Task: estimate the DFT-r2SCAN result for ZnBaO2 (P3_121).
Answer: ΔH_f -2.26 eV per atom

Task: estimate the DFT-r2SCAN result for ZrTiO4 (Cmmm).
Answer: Ti–O nearest-neighbor distance 1.96 Å and Zr–O nearest-neighbor distance 2.08 Å

Q: What does DFT-HSE06 give for sulfur at the oxygen position in amorphous GaO (atomic ratio Ga:O = 40:60) (remark: this method missed its lab check; a learned potential made the glass)?
A: The spread (1σ) across sites of the vertical defect level above E_v for charge +1 to 0 is 0.70 eV and the spread (1σ) across sites of the vertical defect level above E_v for charge 0 to +1 is 0.32 eV.

Q: What does DFT-r2SCAN give for Ga3MnAs4 (I-42m)?
A: The maximum local moment m_max is 3.88 Bohr magnetons, the J_s is 0.25 T, the magnitude of the spin polarisation of the Fermi-level density of states is 100 % and the energy of the lowest non-ferromagnetic order relative to the ferromagnetic state is 33 meV per magnetic atom.